Computed values

According to r2SCAN+U, RbNpV2O8 (space group #12) has a spontaneous magnetization of 0.10 T.
According to r2SCAN+U, CeB2O4F (space group #61) has a spontaneous magnetization of 0.12 T.